Simulation summary

Task: estimate the HSE06 result for Si_Hf-Ga_Hf in HfZrO₄ in Pc (alloy in an ordered configuration) (remark: the host may rearrange around Ga_Hf–Si_Hf(+1)).
Answer: binding energy (positive if they attract) (Ga_Hf(0) + Si_Hf(+1) → Ga_Hf–Si_Hf(+1)) 0.44 eV

Task: estimate the HSE06 result for Oᵢ-Oᵢ in cubic Y₂O₃ in Ia3̄.
Answer: binding energy (positive if they attract) (Fermi level at the host's own trapped hole's level) -0.94 eV, binding energy (positive if they attract) (Fermi level at mid-gap) -1.20 eV and binding energy (positive if they attract) (between neutral defects) 0.09 eV